Calculated properties

When Nb1 O4 Tl1 [Cmmm, orthorhombic] is calculated with DFT (PBEsol), the unit cell volume is 158.0 Å³, the number of formula units Z is 2 and the volume per atom is 13.16 Å³. We ran BEEF-vdW on Al1 Ti5 Zn2 [I4/mmm, tetragonal] and found that its unit cell volume (Z = 2) is 258.7 Å³ and its volume per atom is 16.17 Å³. When K3 Na1 S2 [P-4m2, tetragonal] is calculated with r2SCAN meta-GGA, the unit cell volume is 188.1 Å³ and the number of formula units Z is 1. We ran MACE-MPA-0 (machine-learned potential) on W3TiC4 [Cmmm] and found that its unit cell volume (Z = 2) is 163.3 Å³. When Mg4CdZnN4 [R-3m] is calculated with r2SCAN meta-GGA, the unit cell volume (hexagonal axes) is 427.5 Å³ and the number of atoms in the cell is 30. When KInSe2 [I-42d] is calculated with PET-MAD-S 1.6+D3(BJ) (machine-learned potential), the unit cell volume (16 atoms) is 504.8 Å³. When Ir2 Mo1 V1 [P4/mmm, tetragonal] is calculated with SCAN, the unit cell volume is 55.25 Å³ and the number of formula units Z is 1. We ran r²SCAN+U on F3 Fe2 Sb1 [C2, monoclinic] and found that its unit cell volume (Z = 2) is 201.7 Å³ and its volume per atom is 16.81 Å³. When Cu2 Ni1 Ru1 [R3m, rhombohedral] is calculated with r2SCAN meta-GGA, the unit cell volume (hexagonal axes) is 142.9 Å³ and the number of formula units Z is 3. When Ca1 O2 Sr1 [P-6m2, hexagonal] is calculated with rigid-ion Morse (force field), the unit cell volume is 61.37 Å³, the number of formula units Z is 1 and the volume per atom is 15.34 Å³. When Ba2 O6 Pb1 Zr1 [P4/mmm, tetragonal] is calculated with DFT (PBEsol), the unit cell volume is 151.0 Å³, the number of formula units Z is 1 and the volume per atom is 15.10 Å³. When In1 Ir2 Mg1 [P4/mmm, tetragonal] is calculated with vdW-DF2, the unit cell volume is 69.73 Å³ and the number of formula units Z is 1.